Computed values

crystal & symmetry & case & functional & remark & result & observed \\
\hline
monoclinic MoO$_2$I$_2$ & C2/c & - & vdW-DF-cx & - & V/N 24 Å3/atom & - \\
monoclinic Ti$_4$Lu$_2$O$_{11}$ & C2/c & O vacancy defect (VO), site 8f at 0.13 0.2 0.95 & r2SCAN with HSE06 band edges & further charges may be stable & emission bandwidth at 300 K for hole capture by a center of charge +1 0.69 eV & - \\
tetragonal Sn$_3$ZnAg$_4$Sr$_2$ & P$\bar{4}$m2 & - & r²SCAN & - & real part of the dielectric function at 633 nm -8.6; imaginary part of the dielectric function at 633 nm 12 & - \\
orthorhombic WGd$_2$O$_6$ & P2$_1$2$_1$2$_1$ & - & r2SCAN and HSE06 & signs depend on the cell's orientation & piezoelectric stress constant (e$_{14}$) 0.14 C m⁻²; piezoelectric stress constant (e$_{25}$) 0.67 C m⁻²; piezoelectric stress constant (e$_{36}$) -0.13 C m⁻² & - \\
tetragonal GaNi$_4$La$_2$P$_3$ & P$\bar{4}$m2 & - & r²SCAN & - & V/N 16 Å3/atom & - \\
trigonal CuYSeS & P3m1 & - & r²SCAN & - & √⟨u_c²⟩ of S at 298 K 0.084 Å; square root of the mean-square displacement (MSD) of S along an axis normal to c at 298 K 0.095 Å & - \\
orthorhombic NbFeO$_4$ & Pnc2 & - & r2SCAN+U & - & rigidity modulus 76.7 GPa; E-modulus 203 GPa; Poisson's ratio 0.32; ρ$_{calc}$ 5.38 g/cm³; bulk modulus B 190 GPa; universal anisotropy factor A$_U$ 0.23 & - \\
orthorhombic CdSiN$_2$(010) surface & Pna2$_1$ & 16.7 Å film & PBEsol & - & surface IP 5.7 eV & - \\
orthorhombic ZnRuMg$_2$ & Imm2 & - & r²SCAN & metallic, and in good metals electrons carry most of the heat & κ$_{el}$ at 300 K from the Wiedemann–Franz relation 37 W m-1 K-1; B/G 2.00; compressional wave velocity 5.10 km s⁻¹; shear sound velocity 2.80 km s⁻¹; Debye sound velocity v$_D$ 3.12 km s⁻¹; θ$_D$ 371 K; minimum lattice contribution to the thermal conductivity 0.95 W m-1 K-1 & - \\
ScAlTe3 & Cmc21 & - & HSE06 & - & calculated electronic band gap 1.4 eV & - \\
LiAcPuO6 & P312 & - & r²SCAN & - & energy above hull (E$_{hull}$) 138 meV/atom; cohesion energy 5.35 eV/atom; ρ$_{calc}$ 7.20 g/cm³; SOC-corrected formation energy -2.614 eV/atom & - \\
akimotoite (MgSiO3) & R-3 & +4.5% uniaxial strain along [0001] & N12-SX & - & calculated minimum vertical band gap 8.276 eV & unstrained MgSiO3 (enstatite, Pbca): band gap 8.8 eV (300 K, normal-incidence specular reflectance) \\